Simulation summary

tetragonal Ba-Ni-Pd-Sn compound BaNiPdSn2 (I-4m2, #119) by r2SCAN → resistivity times mean free path along worst axis 21.2 ×10⁻¹⁶ Ω m²
Sr3Pd7Ag2 (R-3m) by r2SCAN → mean Bader charge (Sr) 1.37 e, mean Bader charge (Pd) -0.55 e, mean Bader charge (Ag) -0.14 e
tetragonal Cd-Co-Al compound CdCo3Al2 (P4/mmm, #123) by PET-OMat-S (machine-learned potential) (remark: without LO-TO splitting) → highest zone-center phonon 371 cm-1
RbAu(SO4)2 (P-1) by r2SCAN → hole mass (at 8° from a) 1.6 m_e, hole mass (at 18° from c) 6.1 m_e, hole mass (at 18° from the normal to the ac plane) 14 m_e
tetragonal Yb(BH4)2 (P4_2/m, #84) by r2SCAN → hole mass (along c) 26 m_e
triclinic C14H12MnNO3 (P-1, #2) by HSE06 → calculated band gap 3.87 eV
hexagonal Ba3Sr3Sb2N2 (P6_3/mmc, #194) by r2SCAN+rVV10 → electron density of states mass 0.78 m_e, effective density of conduction states at 300 K 1.7e+19 per cm³, distance to the next conduction band 0.00 eV, hole mass 0.37 m_e, hole density of states mass 0.36 m_e, effective density of valence states at 300 K 5.5e+18 per cm³
Ag2TeS3 (Cc) by AMSET (on r2SCAN's bands) → mobility of electrons in the cell 34.3 cm²/(V s), mobility of holes in the cell 9.4 cm²/(V s)
triclinic cesium sulfide CsS3 (P-1, #2) by r2SCAN+SOC → undoped Seebeck coefficient (900 K) -208 μV/K
monoclinic palladium phosphide PdP2 (C2/c, #15), O on the P site (O_P), in the growth limit that most favours this defect by r2SCAN with HSE06 band edges → formation energy with Fermi level at valence band top (charge +1) 1.71 eV, formation energy with Fermi level at valence band top (charge -1) 3.25 eV
SrLa2Ga6 (P6/mmm) by r2SCAN → quadrupole coupling size (La) 13.9 MHz, highest NQR line (La) 2.98 MHz, field gradient Vzz (Ga) 0.91 ×10²¹ V/m², field gradient's asymmetry (Ga) 0.76, quadrupole coupling size (Ga) 3.78 MHz, highest NQR line (Ga) 2.06 MHz
Pb6GeSn5 (P3m1) by MS-B86bl → density of states within about 0.4 eV of the Fermi level 0.260 states/eV per atom
tetragonal Fe-Ga compound FeGa3 (P4_2/mnm, #136), Sn on the Ga site (Sn_Ga), Wyckoff site 8j, x = 0.34, y = 0.34, z = 0.26, optimal growth conditions for forming the defect by r2SCAN with HSE06 band edges → formation energy with Fermi level in mid gap 0.43 eV
Ti2VC2 (C2/m) by r2SCAN → log moment slope with log volume 2.56, hydrostatic bulk modulus 197 GPa
Cd4Te3Se (Pmm2), Nd on Cd's site, site 1b at 0 0.5 0.04 by r2SCAN+rVV10 with HSE06 band edges (remark: 4f levels left out) → transition level above valence band (+1/0) 1.38 eV, transition level below conduction band (+1/0) 0.01 eV
triclinic C14H21NO3Si (P-1, #2) by r2SCAN+rVV10 → electron effective mass 11.00 m_e
tetragonal Mg-Ag-Au compound Mg3AgAu4 (P4/mmm, #123) by r2SCAN → formation energy -0.48 eV/atom
trigonal titanium vanadium molybdenum nitride TiVMo2N4 (P3m1, #156) by AM05 → density of states within about 0.2 eV of the Fermi level 0.518 states/eV per atom
orthorhombic BeSiP2 (C222, #21) by r2SCAN → density 2.46 g/cm³, energy above competing phases -151 meV/atom, cohesive energy 4.26 eV/atom
chalcopyrite ZnSiSb2 by PET-OMAD-S (machine-learned potential) → lowest optical phonon at the zone centre (negative if imaginary) 60.73 cm⁻¹, mean lattice thermal conductivity at 300 K 19.48 W/(m K), lattice thermal conductivity across the c axis at 300 K 19.47 W/(m K), lattice thermal conductivity along the c axis at 300 K 19.51 W/(m K), mean lattice thermal conductivity at 300 K with a single isotope of each element 19.93 W/(m K)
rhombohedral aluminum technetium oxide AlTc3O12 (R3c, #161) by r2SCAN shifted to the HSE06 gap → refractive index at 589 nm (across c) 2.04, refractive index at 589 nm (along c) 1.99
tetragonal Sc-Co-Ag compound Sc2CoAg (P4/mmm, #123), at 6 gigapascals by PBEsol → magnetic moment 0.08 μB/atom
Sc2Pd3Zn (P-3m1) by r2SCAN → states at the Fermi level 0.47 per eV per atom
orthorhombic lanthanum zinc silicide La4ZnSi3 (Pmm2, #25) by r2SCAN → resistivity times mean free path along worst axis 557 ×10⁻¹⁶ Ω m²